First-principles data

[DFT-PBEsol] Nb2Si [P-62m]: computed E_gap = 0.00 eV
[PET-OMat-S (machine-learned potential)] ZrIn2Si [I4/mmm]: lowest optical phonon frequency at Γ (imaginary shown as negative) = 21.70 cm^-1
[DFT-r2SCAN] Cr2MnNZn [Amm2]: nitrogen 2p occupation number per atom = 4.3, mean energy of the filled nitrogen 2p states measured from the Fermi level = -6.21 eV
[DFT-r2SCAN] ZrPdAl2 [Pnma]: real dielectric function ε_1(633 nm) = -0.16, imaginary permittivity ε″ at 633 nm = 27
[DFT-r2SCAN] interface between Pt2Sn3 and aluminum nitride (000-1): interface energy E_int = 1.69 J m⁻²
[DFT-r2SCAN] AsMg4Pd3 [R-3m]: formation energy = -0.61 eV/atom
[DFT-r2SCAN] ErGePt [Pnma]: bulk elastic modulus = 138 GPa
[DFT-r2SCAN] Ba3O4Zn [R-3c]: average volume per atom = 18.6 A^3/atom
[DFT-r2SCAN] Na3LiBe2F8 [P21/c]: r2SCAN-calculated gap in the absence of spin-orbit effects = 8.17 eV
[DFT-r2SCAN] NaInSnF6 [P42nm]: Bader volume averaged over Na sites = 8.7 Å3, Bader volume averaged over In sites = 11.4 Å3, Bader volume averaged over Sn sites = 21.0 Å3, Bader volume averaged over F sites = 17.1 Å3
[DFT-HSE06] Cd5S2Se2Te [R3m]: formation energy = -0.71 eV/atom
[r2SCAN+rVV10] C12H17KO [P21]: electric field gradient V_zz at K = 3.67 ×10²¹ V/m², η_Q(K) = 0.43, absolute value of eQV_zz/h at the potassium nucleus = 5.35 MHz, position of the highest-frequency peak in the potassium NQR spectrum = 2.75 MHz, electric field gradient V_zz at O = 12.9 ×10²¹ V/m², η_Q(O) = 0.89